Calculated properties

Formula  Symmetry  System  Method  Result
SnHgYb  P63mc  element: Hg  r2SCAN, harmonic  upper-to-lower edge frequency ratio of the lowest phonon band gap (r2SCAN, 1 if no gap) 1.11; zero-point energy (r2SCAN) 15.7 meV per atom; vib. entropy (298 K, r2SCAN) 151.5 J/(mol K); r2SCAN Hg-projected mean phonon frequency ⟨ω⟩ 70 1/cm; average force constant of the Hg atoms from the r2SCAN meta-GGA 73 N/m; 1D u_rms(Hg) at 0 K (r2SCAN) 0.0396 Å
ScCa2SbO6  R3  -  r2SCAN, harmonic  upper-to-lower edge frequency ratio of the lowest phonon band gap (r2SCAN, 1 if no gap) 1.08; zero-point energy (r2SCAN) 64.5 meV per atom; vib. entropy (298 K, r2SCAN) 194 J/(mol K)